DFT results

Hf2TiSiO8 [I-4m2] by DFT-r2SCAN -> coefficient of linear expansion at 300 K averaged over the three principal axes 2.839 ppm/°C, Grüneisen γ(300 K) 0.752, heat capacity Cp at 300 K 211.8 J/(mol K), entropy S at T = 298.15 K 208.3 J/(mol K)
AuCr2Te4 [Fd-3m] by r²SCAN+rVV10 -> E_above_hull 0.0 meV/atom, E_coh per atom 3.40 eV per atom, total density of states (TDOS) at EF 0.34 per eV per atom, band-structure Sommerfeld coefficient γ_band 5.53 mJ/(mol K²), volumetric mass density 7.34 g cm⁻³, energy of formation including the spin-orbit interaction -0.347 eV per atom